Computed values

Q: What does DFT-r2SCAN give for CoSn with Ni on 6 of 12 Co sites and Zn on 6 of 12 Sn sites (remark: it fails the test of stability)?
A: The (V<sub>compound</sub> − V<sub>elements</sub>)/V<sub>elements</sub> is -1.93 %, the heat of formation (ΔH<sub>form</sub>) is -0.0822 eV/atom and the energy above competing phases is 0.0823 eV/atom.

Task: estimate the PBEsol+DMFT result for VZnGa<sub>2</sub> (P4/mmm).
Answer: γ 19.604 mJ/(mol K²)

Task: estimate the PBEsol+DMFT result for TiMoN (Pmn2<sub>1</sub>).
Answer: γ 4.470 mJ/(mol K²)

Task: estimate the r²SCAN+rVV10 result for Ni<sub>5</sub>SiS<sub>2</sub> (I4/mmm).
Answer: E_above_hull 7 meV/atom, cohesive energy 4.91 eV/atom, N(E<sub>F</sub>) 0.40 per eV per atom, band-structure Sommerfeld coefficient γ<sub>band</sub> 7.52 mJ/(mol K²) and D<sub>calc</sub> 6.14 g/cm^3